formula, symmetry, method, modulus of rigidity [GPa], E [GPa], Poisson's ratio σ, mass density [g/cm^3], bulk modulus [GPa]
NbTaTi, P3m1, r2SCAN, 50.2, 136, 0.35, 10, 152